Calculated properties

Y8Pt8O27 in Cm | r2SCAN meta-GGA | free path beyond which half of the heat is carried at 300 K by the Boltzmann equation in r2SCAN: 214.9 nm | share of the heat-carrying phonons' scattering that is by four-phonon collisions at 300 K by the Boltzmann equation in r2SCAN: 3.6 %